DFT results

* CePt₃Al₂ (space group P6/mmm): DFT-r2SCAN calculated electronic band gap 0.00 eV
* Hf5Sn3S (space group P63/mcm): DFT-r2SCAN Hf–S nearest-neighbor distance 2.61 Å, Hf–Sn nearest-neighbor distance 2.93 Å, first-neighbor distance r(Hf–Hf) 2.95 Å
* K₂SrNp₂O₇ (space group I4/mmm): DFT-r2SCAN m_e* in the ab plane 1.6 m_e
* BiIrTe (space group P2₁3): DFT-r2SCAN D_calc 12.40 g/cc, energy relative to competing phases -84 meV atom⁻¹, cohesion energy 4.18 eV/atom [measured: BiIrTe (pyrite-type derivative): density = 12.79 g/cm³ (298 K, X-ray density)]
* La₈Au₂Si (space group C2/m): DFT-r2SCAN Bader partial charge averaged over La sites 0.79 e, Bader partial charge averaged over Au sites -2.14 e, Bader partial charge averaged over Si sites -2.07 e
* IrSi3As2 (space group P1), at 300 K: DFT-r2SCAN median mean free path (MFP) of heat-conducting phonons 150 nm, median group velocity v_g of the heat carriers 3.0 km s⁻¹, median relaxation time of heat-carrying phonons 44 ps
* Na₂SnSi₃O₉ (space group P6₃/m): DFT-HSE06 enthalpy of formation -2.48 eV/atom
* La2GeI2 (space group R-3m), O on I's site: DFT-HSE06 acceptor ionization energy (0/−1) 0.05 eV, (0/−1) level's depth below the conduction band minimum 0.65 eV